{"compound": "UPSe", "space_group": "P4/nmm", "method": "r2SCAN meta-GGA", "bulk modulus [GPa]": 86}
{"compound": "HgPb2Br4", "space_group": "C2/m", "method": "PET-OMAD-S (machine-learned potential)", "bulk modulus [GPa]": 8}
{"compound": "orthorhombic nickel germanide", "method": "r2SCAN meta-GGA", "bulk modulus [GPa]": 149}
{"compound": "ReC₂O₂I₂", "space_group": "R-3", "method": "r2SCAN+rVV10", "bulk modulus [GPa]": 10}
{"compound": "huntite-type neodymium gallium borate", "method": "r2SCAN meta-GGA", "bulk modulus [GPa]": 192}
{"compound": "SmPd₂As₂", "space_group": "I4/mmm", "method": "r2SCAN meta-GGA", "bulk modulus [GPa]": 117}
{"compound": "V₃CrCoB₄", "space_group": "Cm", "method": "r2SCAN meta-GGA", "bulk modulus [GPa]": 296}
{"compound": "Ag₂Cr₃Hf₄Si₃O₂₄", "space_group": "Pnc2", "method": "r2SCAN meta-GGA", "bulk modulus [GPa]": 67}
{"compound": "SrVMnP₂", "space_group": "I-4m2", "method": "PET-OMat-S (machine-learned potential)", "bulk modulus [GPa]": 56}
{"compound": "YCoIr₂Ga₄", "space_group": "R-3m", "method": "r2SCAN meta-GGA", "bulk modulus [GPa]": 133}
{"compound": "Ta₃Pd₂", "space_group": "I4/mmm", "method": "DFT (PBEsol)", "bulk modulus [GPa]": 219}
{"compound": "V₂CrTi", "space_group": "P4/mmm", "method": "PET-OMat-S (machine-learned potential)", "bulk modulus [GPa]": 156}
{"compound": "Cu₂PS₃", "space_group": "Imm2", "method": "r2SCAN meta-GGA", "bulk modulus [GPa]": 79}
{"compound": "Ti₂Co₂Zn", "space_group": "P4/mbm", "method": "r2SCAN meta-GGA", "bulk modulus [GPa]": 142}
{"compound": "FeAl₆Ge₂", "space_group": "P-62m", "method": "DFT (PBEsol)", "bulk modulus [GPa]": 94}
{"compound": "PbTi₂O₆", "space_group": "C2/m", "method": "r2SCAN meta-GGA", "bulk modulus [GPa]": 160}
{"compound": "ScSbO₃", "space_group": "R3m", "method": "r2SCAN meta-GGA", "bulk modulus [GPa]": 88}
{"compound": "MgHfPt₂Sb₂", "space_group": "I-42d", "method": "r2SCAN meta-GGA", "bulk modulus [GPa]": 123}
{"compound": "Ta₄Fe₃", "space_group": "P6/mmm", "method": "r2SCAN+rVV10", "bulk modulus [GPa]": 206}
{"compound": "Mn₅GeSi₂", "space_group": "Amm2", "method": "r2SCAN meta-GGA", "bulk modulus [GPa]": 141}
{"compound": "Cu₂CdGeTe₂Se₂", "space_group": "C2", "method": "r2SCAN meta-GGA", "bulk modulus [GPa]": 57}
{"compound": "Ti₂Co₂Ni₂GaAl", "space_group": "P-4m2", "method": "r2SCAN meta-GGA", "bulk modulus [GPa]": 177}
{"compound": "NaV(HPO₄)₂", "space_group": "C2/c", "method": "r2SCAN+U", "bulk modulus [GPa]": 66}
{"compound": "C₁₅H₁₄O₃", "space_group": "Pc", "method": "r2SCAN+rVV10", "bulk modulus [GPa]": 15}